Simulation summary

r2SCAN gives RbLi3Cd4F12 in Im-3 an average net Bader charge per Rb atom of 0.89 e, an average net Bader charge per Li atom of 0.93 e, an average net Bader charge per Cd atom of 1.50 e and an average net Bader charge per F atom of -0.80 e.